When Sc$_{2}$TiO (P6$_{3}$/mmc, no. 194) is calculated with r2SCAN, the cell volume V (Z = 2) is 128.3 Å³ and the volume per atom is 16.04 Å³.
When tungstic oxide (P$\bar{4}$2$_{1}$m, no. 113) is calculated with PBEsol, the cell volume V (16 atoms) is 222.4 Å³ and the volume per atom is 13.90 Å³.
When Hf$_{4}$TiS$_{4}$Se$_{6}$ (P3m1, no. 156) is calculated with r2SCAN+rVV10, the cell volume V is 351.4 Å³ and the number of formula units Z is 1.
We ran HSEsol on Zn$_{29}$GeTe$_{24}$S$_{6}$ (C2, no. 5) and found that its cell volume V is 3149 Å³ and its number of atoms in the cell is 120.
We ran SevenNet-0 (machine-learned potential) on HfNbMn2 (Fm-3m) and found that its cell volume V (Z = 4) is 239.9 Å³.
We ran r2SCAN on Cu2InSe2S (Cc) and found that its cell volume V (Z = 4) is 525.6 Å³.
When BaSrZr$_{2}$O$_{6}$ (P4/mmm, no. 123) is calculated with SevenNet-0 (machine-learned potential), the cell volume V (10 atoms) is 150.9 Å³ and the volume per atom is 15.09 Å³.
When RbZnAuS2 (Cmme) is calculated with r2SCAN+rVV10, the cell volume V (Z = 4) is 487.2 Å³.